r2SCAN gives Ce2ThSi6 (space group P6/mmm, hexagonal) a magnetic moment of 0.00 μB per atom.